Simulation summary

Formula & Space group & Functional & Result \\
\hline
Mg$_3$Zn$_4$S$_7$ & No. 160 & r2SCAN & cell volume (hexagonal axes, Z = 3) 876.1 Å³; volume per atom 20.86 Å³ \\
HgMnF6 & C2/m & r2SCAN+rVV10 & unit cell volume 192.8 Å³; number of atoms in the cell 16 \\
Ga$_5$AlN$_4$As$_2$ & No. 156 & HISS & unit-cell volume 170.8 Å³; number of formula units Z 1 \\
Mg$_5$InSb$_4$ & No. 8 & r2SCAN & cell volume 1622 Å³; number of atoms in the cell 60 \\
AuBe5-type ZrNi$_5$ & - & BLYP & unit cell volume (Z = 4) 314.9 Å³ \\
monoclinic Cd4TiCaSb4 & P2/m & MACE-MPA-0 (machine-learned potential) & unit cell volume (Z = 1) 271.2 Å³; volume per atom 27.12 Å³ \\
Cs$_2$AuH$_5$ & No. 107 & r2SCAN & unit cell volume 371.0 Å³; number of atoms in the cell 16 \\
LiSn(CN$_2$)N & No. 160 & r2SCAN & cell volume (hexagonal axes, 18 atoms) 208.8 Å³ \\
LaRhIn$_5$ & No. 123 & SCAN & unit cell volume 167.4 Å³; number of formula units Z 1 \\
Ti$_6$C$_5$O & No. 12 & GFN1-xTB (tight binding) & cell volume V 235.9 Å³; number of atoms in the cell 24; volume per atom 9.829 Å³ \\
hexagonal BaBr$_2$ & - & r2SCAN+rVV10 & volume of the unit cell (Z = 3) 300.6 Å³ \\
cubic perovskite BaRuO3 & Pm-3m & r2SCAN & cell volume 64.95 Å³; number of atoms in the cell 5 \\